Computed values

AlCr2VO6 (space group R3) | r²SCAN+U | heat capacity C_v at 50 K: 7 J/(mol K) | heat capacity C_v at 100 K: 41 J/(mol K) | heat capacity C_v at 200 K: 124 J/(mol K) | heat capacity C_v at 298 K: 174 J/(mol K) | heat capacity C_v at 600 K: 226 J/(mol K) | heat capacity C_v at 1000 K: 241 J/(mol K)
CsBeCl₃ (space group C2/m, #12) | r²SCAN+rVV10 | heat capacity C_v at 50 K: 48.0 J/(mol K) | heat capacity C_v at 100 K: 76.0 J/(mol K) | heat capacity C_v at 200 K: 99.5 J/(mol K) | heat capacity C_v at 298 K: 110.0 J/(mol K) | heat capacity C_v at 600 K: 120.5 J/(mol K) | heat capacity C_v at 1000 K: 123.0 J/(mol K)
CsPdAlF₆ (space group Pnma, #62) | r2SCAN | heat capacity C_v at 50 K: 52.2 J/(mol K) | heat capacity C_v at 100 K: 99.0 J/(mol K) | heat capacity C_v at 200 K: 158.4 J/(mol K) | heat capacity C_v at 298 K: 187.2 J/(mol K) | heat capacity C_v at 600 K: 213.3 J/(mol K) | heat capacity C_v at 1000 K: 220.5 J/(mol K)
La3B2N4 (space group Immm) | r2SCAN | heat capacity C_v at 50 K: 30.6 J/(mol K) | heat capacity C_v at 100 K: 76.5 J/(mol K) | heat capacity C_v at 200 K: 131.4 J/(mol K) | heat capacity C_v at 298 K: 162.9 J/(mol K) | heat capacity C_v at 600 K: 201.6 J/(mol K) | heat capacity C_v at 1000 K: 215.1 J/(mol K)
pyrochlore erbium ruthenate (Er2Ru2O7) | r2SCAN | heat capacity C_v at 50 K: 34 J/(mol K) | heat capacity C_v at 100 K: 86 J/(mol K) | heat capacity C_v at 200 K: 167 J/(mol K) | heat capacity C_v at 298 K: 211 J/(mol K) | heat capacity C_v at 600 K: 255 J/(mol K) | heat capacity C_v at 1000 K: 267 J/(mol K)
Mg₂B₂₄C (space group P4̄n2, #118) | r2SCAN | heat capacity C_v at 50 K: 8 J/(mol K) | heat capacity C_v at 100 K: 38 J/(mol K) | heat capacity C_v at 200 K: 165 J/(mol K) | heat capacity C_v at 298 K: 305 J/(mol K) | heat capacity C_v at 600 K: 532 J/(mol K) | heat capacity C_v at 1000 K: 616 J/(mol K)
Sr₃Ga₂Sb₄ (space group C2/c, #15) | r²SCAN+rVV10 | heat capacity C_v at 50 K: 110.7 J/(mol K) | heat capacity C_v at 100 K: 178.2 J/(mol K) | heat capacity C_v at 200 K: 210.6 J/(mol K) | heat capacity C_v at 298 K: 217.8 J/(mol K) | heat capacity C_v at 600 K: 223.2 J/(mol K) | heat capacity C_v at 1000 K: 224.1 J/(mol K)
Sr₄PbO₅ (space group I4, #79) | r2SCAN | heat capacity C_v at 50 K: 58 J/(mol K) | heat capacity C_v at 100 K: 132 J/(mol K) | heat capacity C_v at 200 K: 202 J/(mol K) | heat capacity C_v at 298 K: 226 J/(mol K) | heat capacity C_v at 600 K: 243 J/(mol K) | heat capacity C_v at 1000 K: 247 J/(mol K)
NH4Ni(HCO2)Cl2 (space group C2/c) | r²SCAN+U+rVV10 | heat capacity C_v at 50 K: 35 J/(mol K) | heat capacity C_v at 100 K: 88 J/(mol K) | heat capacity C_v at 200 K: 140 J/(mol K) | heat capacity C_v at 298 K: 163 J/(mol K) | heat capacity C_v at 600 K: 206 J/(mol K) | heat capacity C_v at 1000 K: 241 J/(mol K)
Nd₂MgRuO₆ (space group P2₁/c, #14) | r2SCAN | heat capacity C_v at 50 K: 30 J/(mol K) | heat capacity C_v at 100 K: 80 J/(mol K) | heat capacity C_v at 200 K: 158 J/(mol K) | heat capacity C_v at 298 K: 197 J/(mol K) | heat capacity C_v at 600 K: 234 J/(mol K) | heat capacity C_v at 1000 K: 244 J/(mol K)
C₈H₄MnO₄ (space group P2/c, #13) | r²SCAN+rVV10 | heat capacity C_v at 50 K: 34 J/(mol K) | heat capacity C_v at 100 K: 78 J/(mol K) | heat capacity C_v at 200 K: 138 J/(mol K) | heat capacity C_v at 298 K: 185 J/(mol K) | heat capacity C_v at 600 K: 291 J/(mol K) | heat capacity C_v at 1000 K: 352 J/(mol K)
Sr3Al2MoO9 (space group P-3m1) | r2SCAN | heat capacity C_v at 50 K: 38 J/(mol K) | heat capacity C_v at 100 K: 114 J/(mol K) | heat capacity C_v at 200 K: 225 J/(mol K) | heat capacity C_v at 298 K: 284 J/(mol K) | heat capacity C_v at 600 K: 346 J/(mol K) | heat capacity C_v at 1000 K: 363 J/(mol K)